[r²SCAN] HfWTi2O8 (Cmmm, no. 65): unit cell volume (24 atoms) = 268.8 Å³